compound & space group & method & bandgap E_g (QSGW + vertex) [eV] & E_g^dir (QSGW + vertex) [eV] \\
\hline
trigonal ordered Ge0.5Si0.5HCl3 & #143 & QSGW with the vertex & 8.72 & 8.72 \\